Simulation summary

Calculations on BaSbTe3 (P212121) with r2SCAN+rVV10 yield a net magnetic moment of 0.00 μB per formula unit.

Calculations on CrP2Se6 (R3) with LDA yield a magnetic moment per formula unit of 2.01 μB.

With r²SCAN, we obtain for Al4Ir2RhTi (R-3m) (remark: not the ground state) a magnetic moment of 1.81 μB per formula unit.

Calculations on CuF6RbZn (Imma) with r²SCAN yield a magnetic moment of 0.00 μB/formula unit.

With GGA-PBEsol, we obtain for MoW7 (R-3m) a magnetic moment of 0.00 μB per formula unit.

With HSE, we obtain for ZnHfO3 (R-3c) a magnetic moment per formula unit of 0.00 μB.

With r2SCAN+U, we obtain for Cr2Li3O5 (P-1) a total spin moment of 0.00 μB per formula unit.

With PW91, we obtain for Bi2CaMn (P4/nmm) a net moment of 0.00 μB per formula unit.